DFT results

| Formula | Space group | Theory | Result |
|---|---|---|---|
| Cu3In3Ta2S8 | C2 | r²SCAN shifted to the HSE06 gap | refractive index at long wavelengths 2.57; electronic permittivity 6.59; refractive index at 589 nm 2.82; birefringence at long wavelengths 0.093; birefringence at 589 nm 0.114; Abbe number 6.9 |
| tetragonal RbK2MnS4 | I-42m, tetragonal | r²SCAN+rVV10 | energy of formation -1.03 eV/atom |